Calculated properties

formula & symmetry & method & result \\
\hline
Ru3Ir & P63/mmc & r2SCAN & N_4d(EF) of Ru in states/(eV·Ru atom) 0.77; N_5d(EF) of Ir in states/(eV·Ir atom) 0.51 \\
C2H7O8P2Yb & P-1, #2 & r²SCAN+rVV10 & formation energy -1.54 eV atom⁻¹ \\